Simulation summary

1. LuScSe$_{2}$ (space group P4/mmm): HISS+SOC electronic density of states near the Fermi level (within about 0.2 eV) 0.448 states/eV per atom, mean Fermi velocity ⟨v$_{F}$⟩ 8.122 10⁵ m/s
2. TlCaMnBr$_{5}$ (space group C2/c): r2SCAN+U+rVV10 average volume per atom 33.7 Å^3/atom
3. SmAu3Al7 (space group R-3c): r2SCAN (remark: metallic, and in good metals electrons carry most of the heat) ratio of bulk to shear moduli (K/G) 1.57, v$_{l}$ 5.16 km/s, v$_{t}$ 3.03 km/s, mean acoustic wave velocity 3.36 km/s, Debye temperature θ$_{D}$ 381 K, κ$_{ph}$,min 0.91 W/(m·K)
4. Ti5Te (space group P-62m): r2SCAN width of the hyperbolic region 0.00 eV, avg. Im ε$_{inter}$ for λ from 800 to 2500 nm 42
5. Cs$_{2}$Li$_{3}$I$_{5}$ (31$\bar{1}$) surface (space group C2/m), Li termination above Cs, from the bulk band edges: r2SCAN+rVV10 VBM depth below vacuum 5.63 eV
6. Sn2Cu2Ce (space group P4/nmm, #129): r2SCAN ħω_p 3.80 eV, root mean square (RMS) electron velocity on the Fermi surface 5.15 ×10⁵ m/s, ρ·λ 18.8 ×10⁻¹⁶ Ω m², lowest plasma frequency ω$_{p}$ 3.40 eV, maximum plasma frequency 3.99 eV, product of resistivity and electron mean free path along the most favourable axis 17.4 ×10⁻¹⁶ Ω m²
7. NiRh$_{4}$Ir (space group Cmc2$_{1}$), 193Ir Mössbauer spectroscopy: r2SCAN Ir isomer shift relative to Ir metal 0.73 mm/s
8. KMgF$_{3}$(110) [Pm$\bar{3}$m] on a RbNdO$_{2}$(10$\bar{1}$4) [R$\bar{3}$m] substrate: r2SCAN+rVV10 with HSE06 band edges (remark: 4f levels left out) valence band offset ΔE$_{v}$ (positive if lower in RbNdO$_{2}$) -4.71 eV, conduction band offset ΔE$_{c}$ (positive if lower in RbNdO$_{2}$) 0.295 eV